Computed values

Rb2K3TlBr6 (C2/m) by r²SCAN+rVV10 shifted to the HSE06 gap => n∞ 1.71, optical dielectric constant 2.91, n(589 nm) 1.74, birefringence in the long-wavelength limit 0.006, optical birefringence at 589 nm 0.007, Abbe number Vd 28
Ga2Au4Mg2Ba3 (P-3m1) by r2SCAN meta-GGA => average Bader charge of Ba 1.27 e, average Bader charge of Mg 1.41 e, average Bader charge of Au -1.61 e, average Bader charge of Ga -0.09 e
TmTh2Pt2AgPbSn2 (P3m1) by HSEsol => average volume per atom 25.1 Å³/atom
CuRh4La (P-6m2) by r2SCAN meta-GGA (remark: metallic, and in good metals electrons carry most of the heat) => K/G 2.49, longitudinal wave velocity 5.15 km/s, shear wave velocity 2.63 km/s, Debye-averaged speed of sound 2.95 km/s, characteristic Debye temperature Θ 342 K, minimum lattice thermal conductivity κ_min 0.88 W/(m K)
Cs2SrOsO6 (Fm-3m) by DFT (PBEsol) => minimum optical phonon frequency ω_min at the Γ point (imaginary modes negative) 82.09 1/cm, birefringence n∥ − n⊥ relative to the optic axis 0.000
Ag2SrTeO6 (P21/c) by r2SCAN meta-GGA => Te–O nearest-neighbor distance 1.89 Å, Ag–O nearest-neighbor distance 2.21 Å, Sr–O nearest-neighbor distance 2.37 Å
Rh5CaP2 (Immm) by r2SCAN meta-GGA => unscreened intraband plasma energy 3.73 eV, lowest principal unscreened plasma frequency 3.04 eV, first (lowest) plasmon energy 19.85 eV, localised surface plasmon Q factor (−ε1/ε2) for 633 nm light 0.22, percentage of solar radiation absorbed by an opaque slab 40 %, visible transmittance T_vis at a film thickness of 10 nm 24 %
InUCl6 (R-3) by r²SCAN+U => electron effective mass in the ab plane 23 mₑ, effective electron mass in the c direction 36 mₑ
Si0.8Mg0.2Ox glass by r²SCAN+rVV10 (remark: a learned potential made the glass; this method failed its lab check; its conductivities tend to be low) => Allen-Feldman thermal conductivity at 300 K 0.943 W/(m K), thermal diffusivity coefficient at 300 K 0.517 mm²/s
Mo5Cr2 (C2/m) by DFT (PBEsol) => Debye temperature derived from elastic moduli 476.4 K
calcite-type MnCO3 by r²SCAN+U => EFG Vzz (Mn) -1.33 ×10²¹ V/m², Mn-site field-gradient asymmetry parameter 0.00, Mn quadrupolar coupling constant CQ (absolute value) 10.6 MHz, frequency of the uppermost Mn NQR line 3.18 MHz, EFG Vzz (C) 2.91 ×10²¹ V/m², C-site field-gradient asymmetry parameter 0.00
Li2SnF6 (P42/mnm) by r2SCAN meta-GGA => vib. free energy (50 K) 56 meV per atom, vib. free energy (100 K) 54 meV per atom, vib. free energy (200 K) 44 meV per atom, vib. free energy (298 K) 25 meV per atom, vib. free energy (600 K) -70 meV per atom, vib. free energy (1000 K) -254 meV per atom
antiperovskite La3InN (Pm-3m), +4.5% biaxial strain in the (001) plane by r2SCAN meta-GGA => calculated Eg 0.00 eV
Pt3Rh (I4/mmm) by r2SCAN meta-GGA => rhodium 4d density of states at the Fermi energy per eV per rhodium atom 1.50, platinum 5d density of states at the Fermi energy per eV per platinum atom 1.12
Ga5RhSc3 (P-62m) by r2SCAN meta-GGA => C11 185 GPa, C12 57.8 GPa, C13 74.8 GPa, C33 188 GPa, C44 85.2 GPa
NiCuAg2F6 (P21/c) by r²SCAN+U => rate of change of the band gap with pressure -26.3 meV/GPa, calculated volumetric deformation potential of the energy gap 2.19 eV, calculated aV (lowest direct gap) 2.19 eV, relative change in magnetic moment per unit volumetric strain, (dM/M)/(dV/V) 0.06, bulk modulus of elasticity 83.5 GPa